Compound	Space group	Theory	Result
bulk Au3Zn	-	r²SCAN	volume change relative to the constituent elements -0.828 %; formation enthalpy -58.0 kJ/mol; energy above competing phases -15.6 kJ/mol; elastic modulus 88.9 GPa; B0 144 GPa; shear modulus 32 GPa
Zr2Fe7	C2/m	r²SCAN	energy above the convex hull 29 meV/atom; cohesive energy of the solid 5.01 eV per atom; density of states at the Fermi level 0.57 per eV per atom; γ_bare 12.15 mJ/(mol K²); mass density 7.56 g/cm³
Mg2CrN3	Cmc21	r²SCAN	heat capacity at 50 K and constant volume 8.4 J/(mol K); heat capacity at 100 K and constant volume 32.4 J/(mol K); heat capacity at 200 K and constant volume 78.0 J/(mol K); heat capacity at 298 K and constant volume 105.6 J/(mol K); heat capacity at 600 K and constant volume 135.6 J/(mol K); heat capacity at 1000 K and constant volume 144.0 J/(mol K)
Zr2CI2	P-3m1	r²SCAN+rVV10	energy above the convex hull 0.0 meV/atom; cohesive energy of the solid 5.59 eV per atom; density of states at the Fermi level 0.15 per eV per atom; γ_bare 1.75 mJ/(mol K²); mass density 6.49 g/cm³; formation energy per atom including spin-orbit coupling -1.061 eV per atom
Sr5NbN5	Pbcm	r²SCAN	heat capacity at 50 K and constant volume 58 J/(mol K); heat capacity at 100 K and constant volume 131 J/(mol K); heat capacity at 200 K and constant volume 202 J/(mol K); heat capacity at 298 K and constant volume 233 J/(mol K); heat capacity at 600 K and constant volume 262 J/(mol K); heat capacity at 1000 K and constant volume 270 J/(mol K)
Ti2Si2O7	C2/m	hybrid HSE06, quasi-harmonic to first order, at constant pressure, with the electrons' part, if any	HSE06 isobaric heat capacity at 300 K 182 J/(mol K)
Sr3Zn3Bi	P6_3/m	r²SCAN	energy above the convex hull 79 meV/atom; cohesive energy of the solid 2.21 eV per atom; density of states at the Fermi level 0.39 per eV per atom; γ_bare 6.44 mJ/(mol K²); mass density 5.13 g/cm³; formation energy per atom including spin-orbit coupling -0.482 eV per atom
CoPd9Cu2	P4/mmm	r²SCAN	energy above the convex hull 17 meV/atom; cohesive energy of the solid 4.16 eV per atom; density of states at the Fermi level 0.91 per eV per atom; γ_bare 25.8 mJ/(mol K²); mass density 11.15 g/cm³